Simulation summary

Q: What does r²SCAN give for La2Mg17Ru4 [I-42m]?
A: The energy above hull is 10 meV/atom, the cohesive energy is 2.82 eV/atom, the states at Fermi level is 0.49 per eV per atom, the unenhanced Sommerfeld coefficient is 26.4 mJ/(mol K²) and the density is 3.69 g/cm³.

Task: estimate the PBEsol+DMFT result for CaRu4Ge6 [I-42m].
Answer: electronic heat capacity coefficient γ 6.94 mJ/(mol K²)

Q: What does r2SCAN+U, harmonic give for TlCuO [C2/c]?
A: The ratio of the lowest phonon gap's upper edge to its lower (1 if there is no gap) by r2SCAN+U is 1.24, the zero-point energy by r2SCAN+U is 36.9 meV per atom and the vibrational entropy at 298 K by r2SCAN+U is 123.9 J/(mol K).

Q: What does PBEsol+DMFT give for TiSn2NbSe3S5 [Pm]?
A: The electronic heat capacity coefficient γ is 6.61 mJ/(mol K²).

Q: What does PBEsol+DMFT give for Ir2Rh3Al5 [P4/mmm]?
A: The electronic heat capacity coefficient γ is 6.14 mJ/(mol K²).

Q: What does r²SCAN give for Bi8Rh8O27 [R3m]?
A: The energy above hull is 5 meV/atom, the cohesive energy is 4.34 eV/atom, the states at Fermi level is 0.42 per eV per atom, the unenhanced Sommerfeld coefficient is 42.6 mJ/(mol K²), the density is 9.13 g/cm³ and the formation energy with spin-orbit coupling is -1.044 eV/atom.

Task: estimate the r2SCAN+rVV10 result for chalcopyrite In0.5Ga0.5Sb.
Answer: volume at 300 K 31.58 Å³/atom, density at 300 K 5.63 g/cm³, static bulk modulus 50 GPa, bulk modulus at 0 K 50 GPa, bulk modulus at 300 K 49 GPa and heat capacity at constant pressure at 300 K 48.2 J/(mol K)

Q: What does PBEsol+DMFT give for NbMn4Mo5 [P4/mmm] (remark: doubtful: the result may owe much to the strain of another method's geometry)?
A: The electronic heat capacity coefficient γ is 102.0 mJ/(mol K²).

Q: What does r²SCAN give for UNiB4 [I4/mmm]?
A: The energy above hull is 0.0 meV/atom, the cohesive energy is 6.34 eV/atom, the states at Fermi level is 0.49 per eV per atom, the unenhanced Sommerfeld coefficient is 6.96 mJ/(mol K²), the density is 9.44 g/cm³ and the formation energy with spin-orbit coupling is -0.542 eV/atom.

Q: What does PBEsol give for BAl3P3As [Pmm2]?
A: The lowest optical phonon at the zone centre (negative if imaginary) is 79.31 cm⁻¹, the mean linear thermal expansion coefficient at 300 K is 3.242 10⁻⁶/K, the mean Grüneisen parameter at 300 K is 0.503, the heat capacity at constant pressure at 300 K is 162.48 J/(mol K) and the entropy at 298.15 K is 168.40 J/(mol K).

Task: estimate the r2SCAN+U result for NiTiF6 [R-3].
Answer: vibrational entropy (50 K) 10.4 J/(mol K), vibrational entropy (100 K) 44.8 J/(mol K), vibrational entropy (200 K) 117.6 J/(mol K), vibrational entropy (298 K) 177.6 J/(mol K), vibrational entropy (600 K) 301.6 J/(mol K) and vibrational entropy (1000 K) 400.0 J/(mol K)

Task: estimate the r²SCAN result for Hf2TaAlB8 [P6/mmm].
Answer: energy above hull 58 meV/atom, cohesive energy 6.84 eV/atom, states at Fermi level 0.17 per eV per atom, unenhanced Sommerfeld coefficient 4.8 mJ/(mol K²), density 9.64 g/cm³ and formation energy with spin-orbit coupling -0.690 eV/atom

Q: What does r²SCAN give for Ta2NiRh2 [Cmc21]?
A: The energy above hull is 66 meV/atom, the cohesive energy is 6.72 eV/atom, the states at Fermi level is 0.44 per eV per atom, the unenhanced Sommerfeld coefficient is 5.20 mJ/(mol K²), the density is 13.88 g/cm³ and the formation energy with spin-orbit coupling is -0.438 eV/atom.

Task: estimate the r²SCAN result for Zr4IrAl [I422].
Answer: energy above hull 61 meV/atom, cohesive energy 6.10 eV/atom, states at Fermi level 0.78 per eV per atom, unenhanced Sommerfeld coefficient 11.04 mJ/(mol K²), density 7.97 g/cm³ and formation energy with spin-orbit coupling -0.524 eV/atom

Task: estimate the r²SCAN result for SrNi4In2 [I4/mcm].
Answer: energy above hull 80 meV/atom, cohesive energy 3.79 eV/atom, states at Fermi level 0.60 per eV per atom, unenhanced Sommerfeld coefficient 9.94 mJ/(mol K²) and density 7.47 g/cm³

Task: estimate the r²SCAN result for SrPtGa2 [Cmcm].
Answer: energy above hull 0.0 meV/atom, cohesive energy 4.12 eV/atom, states at Fermi level 0.47 per eV per atom, unenhanced Sommerfeld coefficient 4.44 mJ/(mol K²), density 8.02 g/cm³ and formation energy with spin-orbit coupling -0.823 eV/atom

Task: estimate the r²SCAN result for SrCoRhAs2 [I-4m2].
Answer: energy above hull 7 meV/atom, cohesive energy 4.29 eV/atom, states at Fermi level 0.43 per eV per atom, unenhanced Sommerfeld coefficient 5.00 mJ/(mol K²) and density 6.84 g/cm³

Task: estimate the r2SCAN+U, quasi-harmonic to first order, at constant pressure, with the electrons' part, if any result for MoBO4 [I41/amd].
Answer: heat capacity at constant pressure at 300 K by r2SCAN+U 89.4 J/(mol K)

Task: estimate the PBEsol+DMFT result for Ni4Bi3PTe4 [P3m1].
Answer: electronic heat capacity coefficient γ 13.69 mJ/(mol K²)

Task: estimate the PBEsol+DMFT at 600 K with a fixed double counting result for Ti5Te8 [C2/m].
Answer: magnetic ions' share of the states at the poorer edge of the gap by DMFT, taken as 0 if there is no gap or a wide band sets it 0.00 % and electronic heat capacity coefficient by DMFT 41.5 mJ/(mol K²)

Task: estimate the r²SCAN result for Pr6Mg23C [Fm-3m].
Answer: energy above hull 0.0 meV/atom, states at Fermi level 0.65 per eV per atom, unenhanced Sommerfeld coefficient 45.9 mJ/(mol K²) and density 3.13 g/cm³

Q: What does r2SCAN+rVV10 give for CaLaTe2 [P63/mmc]?
A: The energy above hull is 44 meV/atom, the cohesive energy is 4.70 eV/atom, the states at Fermi level is 0.12 per eV per atom, the unenhanced Sommerfeld coefficient is 1.12 mJ/(mol K²), the density is 5.48 g/cm³ and the formation energy with spin-orbit coupling is -1.833 eV/atom.

Task: estimate the PBEsol+DMFT result for TiAg [P4/mmm].
Answer: electronic heat capacity coefficient γ 8.100 mJ/(mol K²)

Task: estimate the r2SCAN+rVV10 result for CsAgTeS3 [P21/c].
Answer: isochoric heat capacity (50 K) 67.2 J/(mol K), isochoric heat capacity (100 K) 103.8 J/(mol K), isochoric heat capacity (200 K) 132.0 J/(mol K), isochoric heat capacity (298 K) 141.0 J/(mol K), isochoric heat capacity (600 K) 147.6 J/(mol K) and isochoric heat capacity (1000 K) 148.8 J/(mol K)

Task: estimate the r²SCAN result for Mg3Mn2Al18 [Fd-3m].
Answer: vibrational entropy (50 K) 23 J/(mol K), vibrational entropy (100 K) 129 J/(mol K), vibrational entropy (200 K) 382 J/(mol K), vibrational entropy (298 K) 575 J/(mol K), vibrational entropy (600 K) 952 J/(mol K) and vibrational entropy (1000 K) 1240 J/(mol K)

Task: estimate the PBEsol+DMFT result for Ta6FeBi2 [P-62m].
Answer: electronic heat capacity coefficient γ 13.464 mJ/(mol K²)

Task: estimate the r²SCAN result for Ca3Ga2P4 [Pnnm].
Answer: vibrational entropy (50 K) 18.0 J/(mol K), vibrational entropy (100 K) 72.0 J/(mol K), vibrational entropy (200 K) 178.2 J/(mol K), vibrational entropy (298 K) 256.5 J/(mol K), vibrational entropy (600 K) 405.0 J/(mol K) and vibrational entropy (1000 K) 518.4 J/(mol K)

Task: estimate the PBEsol result for HfAg [P4/nmm].
Answer: lowest optical phonon at the zone centre (negative if imaginary) 120.8 cm⁻¹, mean linear thermal expansion coefficient at 300 K 9.602 10⁻⁶/K, mean Grüneisen parameter at 300 K 1.765, heat capacity at constant pressure at 300 K 49.88 J/(mol K) and entropy at 298.15 K 81.00 J/(mol K)

Task: estimate the r²SCAN result for ordered In0.5Ga2.5Sn2 [P4/mmm].
Answer: energy above hull 201 meV/atom, cohesive energy 2.76 eV/atom, states at Fermi level 0.46 per eV per atom, unenhanced Sommerfeld coefficient 5.40 mJ/(mol K²), density 6.86 g/cm³ and formation energy with spin-orbit coupling 0.203 eV/atom

Q: What does PBEsol+DMFT give for the TiPd2Zn3 (110) surface [P4mm] (slab thickness = 9.0 Å)?
A: The electronic heat capacity coefficient γ is 18.174 mJ/(mol K²).

Task: estimate the r2SCAN+rVV10 result for amorphous aluminum tantalum hafnium oxide (Al0.66Ta0.21Hf0.13O1.775) (remark: a learned potential made the glass).
Answer: vibrational entropy at 300 K 1.88 k_B per atom and zero-point energy 83.0 meV/atom

Q: What does r²SCAN give for BaAg8Zn4 [I4/mmm]?
A: The energy above hull is 27 meV/atom, the cohesive energy is 2.48 eV/atom, the states at Fermi level is 0.38 per eV per atom, the unenhanced Sommerfeld coefficient is 11.6 mJ/(mol K²) and the density is 8.75 g/cm³.